{"formula": "YPO4", "sg": "P21/c", "xc": "HSE06", "conventional cell volume (24 atoms) [Å³]": 272.6, "volume per atom [Å³]": 11.36}
{"formula": "pseudobrookite-type Sc₂TiO₅", "xc": "r2SCAN", "conventional cell volume [Å³]": 399.7, "number of formula units Z": 4, "volume per atom [Å³]": 12.49}
{"formula": "Y₃ScO₆", "sg": "Ia-3", "xc": "r2SCAN", "conventional cell volume [Å³]": 1131, "number of atoms in the cell": 80}
{"formula": "Cu₃FeRh₄O₉", "sg": "P1", "xc": "r²SCAN+U", "conventional cell volume [Å³]": 199.4, "number of formula units Z": 1, "volume per atom [Å³]": 11.73}
{"formula": "Ba2TiOF6", "sg": "Cc", "xc": "HSE06", "conventional cell volume [Å³]": 624.4, "number of atoms in the cell": 40}
{"formula": "CaPd₂SiP", "sg": "I4mm", "xc": "r2SCAN", "conventional cell volume (Z = 2) [Å³]": 169.1}
{"formula": "Nb6AlGa", "sg": "Pm-3", "xc": "HSE03", "conventional cell volume [Å³]": 137.2, "number of formula units Z": 1}
{"formula": "ScFeSi", "sg": "Pnma", "xc": "PBEsol", "conventional cell volume (Z = 4) [Å³]": 170.5}
{"formula": "RhPd₄Pt₄", "sg": "Cm", "xc": "r2SCAN", "conventional cell volume [Å³]": 268.6, "number of atoms in the cell": 18}
{"formula": "HfTiMo2W2O18", "sg": "I4mm", "xc": "PBEsol", "conventional cell volume [Å³]": 689.5, "number of atoms in the cell": 48}
{"formula": "Li₄BaN₂", "sg": "I4₁/amd", "xc": "PBEsol", "conventional cell volume [Å³]": 411.9, "number of formula units Z": 4}
{"formula": "MgAlO(PO₄)", "sg": "Pnnm", "xc": "r2SCAN", "conventional cell volume (32 atoms) [Å³]": 366.7}
{"formula": "CdZnGe₂As₂P₂", "sg": "C2", "xc": "r²SCAN+rVV10", "conventional cell volume [Å³]": 355.5, "number of atoms in the cell": 16}
{"formula": "KRbAl2S4", "sg": "Pm", "xc": "r²SCAN+D3(BJ)", "remark": "doubtful: it relaxed to a cell whose proportions differ from the given one's by over 8%", "conventional cell volume [Å³]": 226.0, "number of formula units Z": 1, "volume per atom [Å³]": 28.25}
{"formula": "KTaO₃", "sg": "Cmmm", "xc": "AM05", "conventional cell volume [Å³]": 267.2, "number of formula units Z": 4}
{"formula": "Bi₂Sn₅I₁₀", "sg": "R-3m", "xc": "r²SCAN+rVV10", "conventional cell volume (hexagonal axes) [Å³]": 2050, "number of atoms in the cell": 51}
{"formula": "CaMgS₂", "sg": "P4/mmm", "xc": "r2SCAN", "conventional cell volume (Z = 1) [Å³]": 82.40}
{"formula": "Rh₄AuMg₃", "sg": "Cmmm", "xc": "PET-MAD-S 1.6 (machine-learned potential)", "conventional cell volume [Å³]": 239.1, "number of atoms in the cell": 16}
{"formula": "LiAg₂Au", "sg": "Fmmm", "xc": "PBE", "conventional cell volume (Z = 4) [Å³]": 273.1}
{"formula": "Ni2CuSn", "sg": "R3m", "xc": "PBEsol", "conventional cell volume (hexagonal axes, Z = 6) [Å³]": 308.6}
{"formula": "TbTl", "sg": "Cmcm", "xc": "r2SCAN", "conventional cell volume (8 atoms) [Å³]": 227.9, "volume per atom [Å³]": 28.49}
{"formula": "NiInBi", "sg": "P6₃mc", "xc": "PBEsol", "conventional cell volume (6 atoms) [Å³]": 130.3}
{"formula": "As₂Te₂Se", "sg": "P2₁/c", "xc": "r²SCAN+D4", "conventional cell volume (Z = 4) [Å³]": 589.6}
{"formula": "Ac₃O₄", "sg": "I-43d", "xc": "r2SCAN", "conventional cell volume (Z = 4) [Å³]": 481.0, "volume per atom [Å³]": 17.18}
{"formula": "LiBaF3", "sg": "Pm-3m", "xc": "RPBE", "conventional cell volume [Å³]": 69.90, "number of formula units Z": 1}
{"formula": "HfSnSi₂O₈", "sg": "Immm", "xc": "MACE-MPA-0 (machine-learned potential)", "conventional cell volume [Å³]": 245.1, "number of atoms in the cell": 24}
{"formula": "Zr₆Zn₂₃Si", "sg": "Fm-3m", "xc": "r2SCAN", "conventional cell volume (120 atoms) [Å³]": 1848}
{"formula": "HfNbCN", "sg": "P3m1", "xc": "PET-OMAD-S (machine-learned potential)", "conventional cell volume (4 atoms) [Å³]": 44.82, "volume per atom [Å³]": 11.21}
{"formula": "Ni₃Al", "sg": "Cmmm", "xc": "PBEsol", "conventional cell volume (Z = 2) [Å³]": 87.64}
{"formula": "Cu₂AlGaO₄", "sg": "P312", "xc": "PBEsol", "conventional cell volume [Å³]": 249.5, "number of formula units Z": 3}
{"formula": "Ti₈CuRuRh₂", "sg": "I4/mmm", "xc": "HSE06", "conventional cell volume [Å³]": 361.5, "number of atoms in the cell": 24, "volume per atom [Å³]": 15.06}
{"formula": "Cs₂SnBr₄I₂", "sg": "I4/mmm", "xc": "HSE06", "conventional cell volume (Z = 2) [Å³]": 749.2}